First-principles data

| compound | symmetry | functional | dE_g/dP [meV/GPa] | calculated bandgap volume deformation potential α$_V$ [eV] | calculated derivative of the smallest direct gap with respect to ln V [eV] | bulk modulus −V(∂P/∂V) [GPa] |
|---|---|---|---|---|---|---|
| monoclinic La$_2$WO$_6$ | C2/c, No. 15 | r²SCAN | -18.4 | 1.94 | 1.49 | 106 |
| cubic ZrRhSb | F-43m, No. 216 | r²SCAN | 9.9 | -1.47 | -3.21 | 149 |
| BaPd(PO4)2 | R-3 | r²SCAN | 15.6 | -1.00 | -1.11 | 64.2 |
| triclinic Zr$_2$ON$_2$ | P1, No. 1 | r²SCAN | -3.6 | 0.77 | 0.35 | 212 |
| monoclinic V$_2$O$_3$(SO$_4$)$_2$ | P2$_1$/c, No. 14 | r²SCAN | 22.2 | -0.96 | -0.99 | 43.1 |
| triclinic C$_{11}$H$_{12}$ClNO$_4$ | P-1, No. 2 | r²SCAN+rVV10 | -6.1 | 0.09 | 0.20 | 15.6 |
| monoclinic C$_7$H$_{11}$CuI$_2$N$_2$ | C2/m, No. 12 | r²SCAN+rVV10 | -4.1 | 0.05 | 0.05 | 12.6 |
| monoclinic Rb$_4$P$_2$Se$_9$ | C2/c, No. 15 | r²SCAN+rVV10 | -16.8 | 0.27 | 0.27 | 16.2 |
| monoclinic SrZnV$_2$O$_7$ | P2$_1$/c, No. 14 | r²SCAN | 11.8 | -0.98 | -1.09 | 82.6 |
| NH4In(HPO3)2 | P63mc | r²SCAN+rVV10 | 97.4 | -3.84 | -3.84 | 39.5 |